At the r²SCAN+rVV10 level, ZnN2O2F4 [#12] shows a net magnetic moment of 0.00 μB per formula unit.
At the r2SCAN level, MgCdO2 [#33] shows a magnetic moment per formula unit of 0.00 μB.
At the r2SCAN level, Zr4V3WFe4 [#38] shows a magnetic moment of 0.00 μB/formula unit.
At the r²SCAN+U level, CrV3O6 [P1] (remark: the magnetic order is undecided) shows a total spin moment of 0.00 μB per formula unit.
According to HSE06, Ca2V2O7 [#2] has a total magnetic moment of 0.00 μB per formula unit.
At the r2SCAN level, SrAgBi [P63/mmc] shows a total spin moment of 0.00 μB/formula unit.
According to r2SCAN, ThNi3Si2 [#12] (remark: the magnetic order is undecided) has a net magnetic moment of 0.00 μB per formula unit.
At the r2SCAN level, Co4OF6 [#68] shows a total spin moment per formula unit of 0.00 μB.
According to r²SCAN+U, NaNiGaF6 [#149] (remark: the magnetic order is undecided) has a total spin moment per formula unit of 2.00 μB.
According to r2SCAN, Mg2ZnO3 [#71] has a net magnetic moment of 0.00 μB/formula unit.
At the PBEsol level, ThCo2B2 [#139] shows a total magnetic moment of 0.00 μB/formula unit.
According to PBEsol+SOC, EuNi2Sb2 [#139] (remark: other calculations of this phase find no net moment) has a total magnetic moment of 6.80 μB/formula unit.
At the LDA level, Co3NiSiGe [Pmn21] (remark: another spin order may be lower) shows a total spin moment of 1.68 μB/formula unit.
At the revPBE+D3 level, orthorhombic CuGeO3 (remark: in its own antiferromagnetic order) shows a total magnetic moment of 0.00 μB per formula unit.
At the PBEsol level, Li2Fe2PSb [#99] (remark: another spin order may be lower) shows a magnetic moment of 0.53 μB per formula unit.
At the LDA level, L10 FePt shows a total magnetic moment of 3.26 μB per formula unit.
According to rev-vdW-DF2, CoNiBr4 [#12] (remark: another spin order may be lower) has a net moment per formula unit of 4.89 μB.
At the HSEsol level, Ni2MnIn [Fm-3m] shows a total magnetic moment of 6.0 μB/formula unit.
At the PBE level, Fe5Co2Pd3 [#123] (remark: another spin order may be lower) shows a magnetic moment per formula unit of 18.86 μB.
At the r2SCAN level, Zr2VC2N [I4/mmm] (remark: another spin order may be lower) shows a magnetic moment of 1.35 μB/formula unit.
According to r2SCAN, WB3 [#164] has a net magnetic moment of 0.00 μB per formula unit.
At the r2SCAN level, HfVF6 [#225] (remark: the magnetic order is undecided) shows a total spin moment per formula unit of 3.00 μB.
According to PBE, CoNi2Cu3 [Pmmm] (remark: another spin order may be lower) has a net moment of 2.80 μB/formula unit.
According to r²SCAN+rVV10, Tl2SiO3 [#12] has a magnetic moment per formula unit of 0.00 μB.
According to r²SCAN+rVV10, K2S3 [#36] has a total spin moment of 0.00 μB/formula unit.
According to r²SCAN+rVV10, RbSbTe2 [#194] has a magnetic moment of 0.00 μB/formula unit.
At the PBE level, CrCo3C3 [#194] (remark: another spin order may be lower) shows a total spin moment of 1.32 μB/formula unit.
According to r2SCAN, Ca3La4 [I4/mmm] has a total spin moment of 0.00 μB/formula unit.
At the r²SCAN+rVV10 level, As2Se3 [Pnma] shows a magnetic moment of 0.00 μB/formula unit.
At the r²SCAN+U level, NaCoTaO4 [#1] (remark: the magnetic order is undecided) shows a magnetic moment of 0.33 μB per formula unit.
According to r2SCAN, GdB6 [Pm-3m] (remark: in its own antiferromagnetic order) has a magnetic moment of 0.00 μB per formula unit.
According to r²SCAN+rVV10, Sr5As3H [#193] has a total magnetization per formula unit of 0.00 μB.